Simulation summary

According to DFT (r2SCAN), rhombohedral Sc₂HfFe₉ (R3̄m, no. 166) has a mean atoms-in-molecules (AIM) charge on Sc of 1.44 e, a mean atoms-in-molecules (AIM) charge on Hf of 1.56 e and a mean atoms-in-molecules (AIM) charge on Fe of -0.49 e.
At the DFT (r2SCAN) level, the (001) surface of tetragonal Pr₉Ga₄ (I4/m, no. 87) (outermost layer Pr₉Ga₄, subsurface Pr₉Ga₄) shows a work function Φ of 3.12 eV.
According to DFT (r2SCAN), monoclinic Ag₄Zn₅Ga₂ (P2/m, no. 10) has an elastic stiffness constant C44 of 17.5 GPa, an elastic stiffness constant C55 of 34.6 GPa, an elastic stiffness constant C66 of 22.6 GPa, an elastic stiffness constant C15 of 0.8 GPa, an elastic stiffness constant C25 of 0.5 GPa and an elastic stiffness constant C35 of 1.4 GPa.
At the r2SCAN+rVV10 level, a film of Nb₃Si₂ (100) on Ba₃W₂O₉ (112̄3) shows a minimum distance across the interface d_min of 2.02 Å and an interface dipole Δ of 0.401 eV.